Simulation summary

At the DFT (r2SCAN) level, Na6MnN3 (space group P63/mcm) shows a unit-cell volume (20 atoms) of 421.2 Å³. At the r2SCAN+rVV10 level, Ba4Bi2O (space group #107) shows a unit cell volume (14 atoms) of 519.1 Å³ and a volume per atom of 37.08 Å³. At the DFT (PBE) level, Co2Pd4Ge2Si (space group #6) shows a volume of the unit cell of 128.6 Å³, a number of formula units Z of 1 and a volume per atom of 14.29 Å³. At the DFT (r2SCAN) level, Ni5Pt6 (space group #1) shows a volume of the conventional unit cell of 148.5 Å³ and a number of atoms in the cell of 11. At the DFT (PBEsol) level, BaNiS2 (space group P4/nmm) shows a unit cell volume (8 atoms) of 165.7 Å³. At the DFT (PBEsol) level, OsRuAl4 (space group #26) shows a volume of the unit cell of 166.4 Å³ and a number of atoms in the cell of 12. According to r2SCAN+U, Ca2AlMoO5 (space group #9) has a conventional cell volume (36 atoms) of 463.7 Å³. At the DFT (r2SCAN) level, LaBeB (space group #187) shows a cell volume V of 49.53 Å³ and a number of atoms in the cell of 3.